{"compound": "Y4CI5", "space_group": "C2/m", "method": "r2SCAN+rVV10", "yttrium 4d occupation number per atom": 2.1, "carbon 2p occupation number per atom": 3.3, "EF-referenced center of mass of the occupied C 2p partial DOS [eV]": -2.55, "iodine 5p occupation number per atom": 5.2, "EF-referenced center of mass of the occupied I 5p partial DOS [eV]": -4.61}
{"compound": "Sc4As3Se", "space_group": "Cmmm", "method": "r²SCAN", "N(EF) [per eV per atom]": 0.24}
{"compound": "monoclinic MgCdTe2", "space_group": "Pm", "system": "(10-1) slab, top layer half a layer of Cd, then 2 Te, from the bulk band edges", "method": "r2SCAN+rVV10", "surface electron affinity χ [eV]": 3.98}
{"compound": "F-43m ZnS(110) on Ia-3 Dy2O3(110)", "method": "r2SCAN+rVV10 with HSE06 band edges", "remark": "4f levels left out", "Ev(ZnS) - Ev(Dy2O3) [eV]": 1.70, "Ec(ZnS) - Ec(Dy2O3) [eV]": -0.388}
{"compound": "tetragonal BaMgSb2", "space_group": "I4/mmm", "method": "r2SCAN+rVV10", "ratio of absorption cross-section to particle volume for a small sphere suspended in water at wavelengths of 400 to 700 nm [μm²/μm³]": 8.5, "ratio of absorption cross-section to particle volume for a small sphere suspended in water at wavelengths of 700 to 1350 nm [μm²/μm³]": 16}
{"compound": "HgMg3Se4", "space_group": "P-43m", "method": "MS0", "formation enthalpy [eV per atom]": -1.10}
{"compound": "Ti3Mo3Ga2", "space_group": "Pmm2", "method": "r²SCAN", "shortest Mo–Mo bond length [Å]": 2.39, "shortest Ti–Mo distance [Å]": 2.44, "shortest Ti–Ti bond length [Å]": 2.49, "shortest Mo–Ga distance [Å]": 2.76, "shortest Ti–Ga distance [Å]": 2.76}
{"compound": "monoclinic Sr2ZnWO6", "system": "Li substitutional on Zn", "method": "r2SCAN with HSE06 band edges", "remark": "The perfect crystal gains by a distortion that a defect or a carrier set off in another calculation, so it is probably unstable at 0 K, and these numbers are for the undistorted form", "N_unpaired (q = +2)": 1, "N_unpaired (q = +1)": 0.00, "N_unpaired (q = -1)": 0.00}
{"compound": "tetragonal LaAu4", "space_group": "I4/mmm", "system": "(110) slab", "method": "r²SCAN", "r²SCAN ΔE_ads(H) [eV]": 0.074, "energy of adsorption of CO (r²SCAN meta-GGA) [eV]": -0.63, "atomic hydrogen adsorption energy minus CO adsorption energy from the r²SCAN meta-GGA [eV]": 0.71}
{"compound": "hexagonal CaCdSi", "space_group": "P6_3/mmc", "method": "r²SCAN", "unit-cell parameter a [Å]": 4.482, "c-axis lattice parameter [Å]": 8.106, "ρ_calc [g/cc]": 4.253, "mean nearest-neighbour (NN) spacing [Å]": 2.821, "minimum first-shell distance around Ca [Å]": 3.287, "longest Ca bond length in the first coordination shell [Å]": 3.287}
{"compound": "orthorhombic CuZnPu2O8", "space_group": "Cmmm", "method": "r2SCAN+U", "V/N [Å³/atom]": 12.2}
{"compound": "orthorhombic MgTeMoO6", "space_group": "P2_12_12", "system": "isolated sheet, thickness 1 layer", "method": "rVV10", "cleavage energy Ecl [J m-2]": 0.54}
{"compound": "trigonal Cs3Bi2Br9", "space_group": "P-3m1", "system": "Zr substitutional on Bi, at the defect's most favorable μ limit", "method": "r2SCAN+rVV10 with HSE06 band edges", "remark": "further charges may be stable", "defect formation energy ΔHD,q (q = +1, EF = EV) [eV]": -1.06}
{"compound": "V3Ru2Ir", "space_group": "C2/m", "method": "PET-OMat-S (machine-learned potential)", "VRH shear modulus G [GPa]": 78.63, "aggregate Young's modulus Y (VRH) [GPa]": 212.6, "Hill-averaged Poisson ratio": 0.352, "aggregate compressional wave velocity VP [km/s]": 5.599, "aggregate shear-wave velocity VS [km/s]": 2.678, "θD from elastic constants [K]": 373.7}
{"compound": "monoclinic Rb2PaF7", "space_group": "C2/c", "method": "r²SCAN", "computed energy gap [eV]": 4.70}
{"compound": "monoclinic Tl4Si5O12", "space_group": "C2/c", "method": "r²SCAN", "ρ_calc [g/cc]": 5.39}
{"compound": "hexagonal Y6AlSb2", "space_group": "P-62m", "method": "r2SCAN+rVV10", "total spin magnetic moment with spin-orbit coupling [μB per formula unit]": 5.92}
{"compound": "Ti3Al", "space_group": "I4/mmm", "system": "(100) surface, 7.9 Å film", "method": "HSE12s", "N(E) within ~0.2 eV of EF [states/eV per atom]": 0.868}
{"compound": "hexagonal GdCuO2", "space_group": "P6_3/mmc", "method": "r²SCAN", "K/G": 3.81, "longitudinal wave speed cL [km/s]": 5.03, "transverse speed of sound [km/s]": 2.22, "average sound velocity [km/s]": 2.50, "Debye temperature [K]": 296, "minimum lattice thermal conductivity [W/(m K)]": 0.83}
{"compound": "rhombohedral InAlO3", "space_group": "R3c", "method": "r²SCAN", "computed direct gap Eg^dir [eV]": 3.14}
{"compound": "triclinic La2Ag5Cl12", "space_group": "P-1", "method": "r2SCAN+rVV10", "EF-referenced center of mass of the occupied Cl 3p partial DOS [eV]": -2.84}
{"compound": "monoclinic MgNi4O5(O2)2", "space_group": "P2/c", "method": "r²SCAN", "E_above_hull [meV atom⁻¹]": 272, "crystal binding energy relative to isolated atoms [eV per atom]": 4.22, "ρ_calc [g/cc]": 3.93}
{"compound": "rhombohedral NbMo4", "space_group": "R-3m", "method": "r²SCAN", "magnetic moment [μB per atom]": 0.00}
{"compound": "K(110) (Im-3m)/PtTe(0001) (R-3m)", "method": "r2SCAN+rVV10", "work of separation per unit area [J m-2]": 0.973, "shortest film–substrate distance [Å]": 3.29, "work function difference (K minus PtTe) [eV]": -2.35}